DFT results

With r2SCAN+rVV10, we obtain for Rb4Pu3HfS8 [R-3m] a density of states at the Fermi level of 0.53 per eV per atom.

Calculations on Ba2Rh2In [#15] with DFT (r2SCAN) yield a density of states at the Fermi level of 0.49 per eV per atom.

Calculations on MnCo3 [#123] with DFT (r2SCAN) yield a density of states at the Fermi level of 0.69 per eV per atom.

With DFT (r2SCAN), we obtain for AuSi2As4 [#121] a density of states at the Fermi level of 0.42 per eV per atom.